Simulation summary

We ran r2SCAN+U+rVV10 on C2H9N2O5PTi in P21/c and found that its electrons per atom (filled shells, N 2p) is 4.0, its band centre from the valence band top (filled shells, N 2p) is -5.73 eV, its electrons per atom (filled shells, H 1s) is 0.6, its band centre from the valence band top (filled shells, H 1s) is -5.67 eV, its electrons per atom (filled shells, Ti 3d) is 1.9 and its band centre from the valence band top (filled shells, Ti 3d) is -2.58 eV.